Simulation summary

CaFeNiSi2 (I-4m2) by HSE → bulk modulus 117 GPa
AlInZn3Se6 (R3) by r²SCAN and r²SCAN+rVV10 (remark: signs depend on the cell's orientation) → r33 Pockels coefficient -3.03 pm/V, r13 Pockels coefficient 1.40 pm/V, r51 Pockels coefficient 1.31 pm/V, r22 Pockels coefficient 0.34 pm/V, r41 Pockels coefficient 0.18 pm/V, r11 Pockels coefficient 0.01 pm/V
Ti5Mn3Sr7BaO24 (Cm) by r²SCAN+U → hull distance 21 meV atom⁻¹, calculated density 5.46 g/cm^3
Bi2CrSe4Cl (C2/m) by r²SCAN+rVV10 → average volume per atom 24.4 Å³/atom
TaLa3N4 (Pmn21) by r²SCAN → n(La 5d) per atom summed over filled states 1.5, band center ε_5d − E_F of occupied La states -3.38 eV, n(La 4f) per atom summed over filled states 0.2, band center ε_4f − E_F of occupied La states -2.76 eV, n(Ta 5d) per atom summed over filled states 2.8, band center ε_5d − E_F of occupied Ta states -4.76 eV
Ta2ZnO6 (P-3) by HSE → calculated direct gap E_g^dir 5.22 eV, calculated band-gap energy (incl. SOC) 5.01 eV, calculated density 8.26 g/cm^3, formation energy ΔE_cp relative to the most competing phases 88 meV atom⁻¹; vs measured: Ta2ZnO6 (Pbcn): band gap 4.36 eV
ordered Si0.125Ge0.875 (I-42m) by GFN1-xTB (tight binding) → lowest optical phonon frequency at Γ (imaginary shown as negative) 66.60 cm⁻¹
VMgCsI6 (C2) by r²SCAN+U+rVV10 → effective electron mass at 2° to the a* axis 2.7 mₑ, electron effective mass along b 4.6 mₑ
KAsSe2 (Cc) by r²SCAN and r²SCAN+rVV10 → maximum polar-mode LO frequency ω_LO 296 cm⁻¹
PdCa4N (C2/c) by r²SCAN → plasma frequency 2.41 eV, root mean square (RMS) electron velocity on the Fermi surface 3.74 ×10⁵ m/s, ρ_0 × λ 33.9 ×10⁻¹⁶ Ω m², lowest plasma frequency ω_p 1.58 eV, largest intraband plasma frequency 3.19 eV, ρλ along the most favorable axis 21.5 ×10⁻¹⁶ Ω m²
NpMgO4 (Cmmm) by r²SCAN+U → hull distance 0.0 meV atom⁻¹, calculated density 7.29 g/cm^3
CsTlMo2O8 (P-3m1) by r²SCAN → shortest Mo–O distance 1.72 Å, shortest Tl–O distance 2.21 Å, shortest Cs–O distance 3.24 Å
YSrS2 (R-3m) by r²SCAN (remark: metallic, and in good metals electrons carry most of the heat) → Pugh's ductility index (B/G) 1.54, longitudinal sound velocity 5.73 km s⁻¹, transverse acoustic velocity 3.38 km s⁻¹, v_m 3.75 km s⁻¹, Debye temperature T_D 388 K, lower limit of lattice thermal conductivity 0.84 W/(m K)
IrOs3B4 (P-6m2) by r²SCAN → calculated density 16.09 g/cm^3, formation energy ΔE_cp relative to the most competing phases 31 meV atom⁻¹, cohesive energy per atom 7.27 eV per atom, Fermi-level density of states 0.25 per eV per atom
CuCaSrF6 (C2/c) by r²SCAN+U → average volume per atom 15.4 Å³/atom
Ag(111) on NaF(001) (rock salt structure) by r²SCAN+rVV10 (remark: this method failed a lab check: a work of adhesion's change between two substrates) → interfacial cleavage energy 0.36 J m⁻², adhesion work (no more than twice the surface energy of the metal) 0.36 J m⁻², wetting angle θ 135 deg
InGa2TeSe2, sheet, +3% uniaxial strain in its plane, at right angles to a shortest lattice vector, other dimensions held by SCAN (remark: doubtful) → electron affinity χ 4.12 eV
V3KSb5 (P6/mmm) by r²SCAN+rVV10 → calculated band-gap energy (incl. SOC) 0.00 eV; vs measured: band gap 0 eV (a metal, no gap)
chalcopyrite SnZnN2 by r²SCAN+rVV10 → formation energy from the elements -0.14 eV per atom
PdRu6Sn4 (P3m1), at 6 GPa by r²SCAN → calculated E_gap 0.00 eV
Ni5Ag2 (I4/mmm) by GGA-PBEsol → average volume per atom 12.2 Å³/atom
Al2Ni8Sb (C2/m) by r²SCAN → N(E_F) including spin-orbit coupling 0.80 per eV per atom
BiHf2P (P63/mmc) by r²SCAN → unscreened Drude plasma frequency ħω_p 2.54 eV, minimum unscreened plasma energy over polarizations 2.41 eV, lowest plasmon energy 18.72 eV, solar absorptance of an opaque sample 48 %, luminous transmittance T_lum for a 10 nm thin film 29 %, spectral extent of optical hyperbolicity 0.00 eV
CuSe3Br (Pmna) by vdW-DF3-opt2 → G_iso 13.3 GPa, Young's modulus (isotropic average) 33.7 GPa, isotropic transverse contraction ratio 0.266, C11 75.3 GPa, C12 12.5 GPa, C13 23.7 GPa